Simulation summary

ZrFe<sub>4</sub>P<sub>2</sub> [P4<sub>2</sub>/mnm]; r2SCAN; unscreened plasma energy of free electrons: 3.09 eV; least unscreened plasma energy over polarisations: 2.84 eV; sunlight absorbed by an opaque piece: 43 %; daylight through a 10 nm film: 24 %; mean interband ε2 from 800 to 2500 nm: 39
PdS<sub>2</sub>Cl<sub>6</sub> [P-1], P = 1 GPa; PBEsol+DMFT; largest lasting moment of a d shell in the paramagnet: 0.017 μB; largest instantaneous moment of a d shell: 0.810 μB